Calculated properties

1. NbCoGeH (P4/nmm): DFT-r2SCAN volume of the conventional unit cell 88.40 Å³, number of formula units Z 2
2. Al₃Ca₈ (P1̄, #2): DFT-r2SCAN unit cell volume (22 atoms) 706.4 Å³, volume per atom 32.11 Å³
3. Zr₂HfO₆ (I4/mmm, #139): DFT-PBEsol conventional cell volume 193.3 Å³, number of formula units Z 2
4. TiZrSiGe (Pm, #6): DFT-r2SCAN unit-cell volume 134.8 Å³, number of formula units Z 2
5. ScInSe3 (P2/m): DFT-PBEsol conventional cell volume 292.9 Å³, number of formula units Z 2
6. hafnium carbodiimide (C2/c, #15): DFT-PBE cell volume 478.8 Å³, number of formula units Z 4
7. RbIn(CO₃)(OH)₂ (Cmcm, #63): r2SCAN+rVV10 unit cell volume 508.4 Å³, number of formula units Z 4, volume per atom 12.71 Å³
8. MnBi2 (I4/mcm): DFT-r2SCAN unit-cell volume 302.9 Å³, number of atoms in the cell 12
9. AgKC₂N₂ (R3̄m, #166): DFT-HSE06 unit-cell volume (hexagonal axes, Z = 3) 456.8 Å³
10. Pd₇Ag (C2/m, #12): PET-MAD-S 1.6 (machine-learned potential) volume of the conventional unit cell (Z = 2) 243.4 Å³, volume per atom 15.21 Å³
11. NaKO (P4/nmm, #129): r2SCAN+rVV10 unit cell volume 95.46 Å³, number of atoms in the cell 6
12. Ga₄PAs₂Sb (I4̄, #82): DFT-r2SCAN cell volume V (16 atoms) 375.7 Å³, volume per atom 23.48 Å³
13. GaZnHf₄C₂ (P6̄m2, #187): DFT-HSE06 cell volume (Z = 1) 131.6 Å³
14. CuTiGeSi (P4/nmm, #129): MS-B86bl unit cell volume (Z = 2) 114.5 Å³
15. PbHOBr (P6₃mc, #186): SevenNet-l3i5 (machine-learned potential) volume of the conventional unit cell 168.3 Å³, number of atoms in the cell 8
16. Ca₂C₄N₄SeS₃ (P1, #1): DFT-r2SCAN volume of the conventional unit cell 248.4 Å³, number of formula units Z 1
17. W4CuAgAl6 (C2/m): r2SCAN+rVV10 unit cell volume (Z = 2) 354.5 Å³
18. magnesium selenide (P6₃mc, #186): MACE-MPA-0+D3(BJ) (machine-learned potential) cell volume 208.7 Å³, number of atoms in the cell 8
19. boron nitride (Fmm2, #42): r2SCAN+rVV10 conventional cell volume (Z = 4) 70.81 Å³
20. silicon carbide (R3̄m, #166): DFT-PBE unit cell volume (hexagonal axes, Z = 30) 637.8 Å³
21. PdPt₂NiSi₄ (Pm, #6): DFT-PBEsol unit-cell volume (Z = 1) 112.4 Å³
22. In₄Ca₄AsP₃ (Pm, #6): DFT-PBEsol unit-cell volume 300.5 Å³, number of formula units Z 1
23. CoSbO₆P (P1̄, #2): r2SCAN+U+rVV10 volume of the conventional unit cell (18 atoms) 201.6 Å³
24. MgEuRb₂Sb₂ (P4̄m2, #115): r2SCAN+rVV10 cell volume 228.0 Å³, number of atoms in the cell 6